Calculated properties

formula	symmetry	system	theory	result
Cu7Si	Fm-3m	-	r2SCAN	EFG Vzz (Si) 0.00 ×10²¹ V/m²
InF3	R-3c	conduction-band electrons	HSE06 + spin-orbit coupling	max. power factor/τ (T = 300 K) 3.0 ×10¹⁰ W/(m K² s); max. power factor/τ (T = 600 K) 8.3 ×10¹⁰ W/(m K² s); max. power factor/τ (T = 900 K) 15 ×10¹⁰ W/(m K² s)